With DFT-r2SCAN, we obtain for Al₃As₂Sb (I-4m2) a cell volume V of 299.6 Å³ and a number of atoms in the cell of 12. With DFT-r2SCAN, we obtain for AuAg₄Sn (Amm2) a unit cell volume (Z = 2) of 221.9 Å³ and a volume per atom of 18.49 Å³. With DFT-r2SCAN, we obtain for MoPtNi2 (I-4m2) a unit cell volume (Z = 2) of 102.6 Å³ and a volume per atom of 12.83 Å³. With DFT-r2SCAN, we obtain for BaSrZr₂O₆ (P4/mmm) a unit cell volume of 145.9 Å³, a number of formula units Z of 1 and a volume per atom of 14.59 Å³.